SrCoPaO₅ (space group C2/c, #15) | r²SCAN+U | density of states effective mass for electrons 29 m_e | CB effective density of states at room temperature 3.9e+21 cm^-3 | energy offset of the next same-spin conduction band 0.00 eV | mh* 6.5 m_e | density of states effective mass of holes 6.8 m_e | NV (300 K) 4.5e+20 cm^-3
Ca₂[B₃O₄(OH)₄]Cl (space group P2₁/c, #14) | DFT-r2SCAN | density of states effective mass for electrons 0.57 m_e | CB effective density of states at room temperature 1.1e+19 cm^-3 | energy separation to the next conduction band 0.50 eV | mh* 10 m_e | density of states effective mass of holes 7.3 m_e | NV (300 K) 5e+20 cm^-3
Rb₄CeTb₃S₈ (space group R3̄m, #166) | r²SCAN+rVV10 | density of states effective mass for electrons 0.87 m_e | CB effective density of states at room temperature 2e+19 cm^-3 | energy offset of the next same-spin conduction band 0.00 eV | energy separation to the opposite-spin conduction band minimum 0.03 eV | density of states effective mass of holes 16 m_e | NV (300 K) 1.6e+21 cm^-3
Ca₂MgSe₃ (space group Immm, #71) | DFT-r2SCAN | density of states effective mass for electrons 0.81 m_e | CB effective density of states at room temperature 1.8e+19 cm^-3 | energy separation to the next conduction band 0.69 eV | mh* 0.79 m_e | density of states effective mass of holes 0.87 m_e | NV (300 K) 2e+19 cm^-3
Rb₃Sr₂UTe₆ (space group C2/m, #12) | r²SCAN+rVV10 | density of states effective mass for electrons 4.9 m_e | CB effective density of states at room temperature 2.7e+20 cm^-3 | energy offset of the next same-spin conduction band 0.00 eV | mh* 3.9 m_e | density of states effective mass of holes 5.5 m_e | NV (300 K) 3.2e+20 cm^-3
TlNbO(P₂O₇) (space group P2₁/c, #14) | DFT-r2SCAN | density of states effective mass for electrons 10 m_e | CB effective density of states at room temperature 8e+20 cm^-3 | energy separation to the next conduction band 0.00 eV | mh* 5.8 m_e | density of states effective mass of holes 7.7 m_e | NV (300 K) 5.4e+20 cm^-3
C₅H₄AgF₃N₂O₃S (space group C2/c, #15) | r²SCAN+rVV10 | density of states effective mass for electrons 7.0 m_e | CB effective density of states at room temperature 4.7e+20 cm^-3 | energy separation to the next conduction band 0.00 eV | mh* 5.4 m_e | density of states effective mass of holes 6.9 m_e | NV (300 K) 4.6e+20 cm^-3
Cu₂AsPO₇ (space group Cm, #8) | DFT-r2SCAN | density of states effective mass for electrons 8.2 m_e | CB effective density of states at room temperature 5.9e+20 cm^-3 | energy offset of the next same-spin conduction band 0.00 eV | mh* 5.8 m_e | density of states effective mass of holes 11 m_e | NV (300 K) 9e+20 cm^-3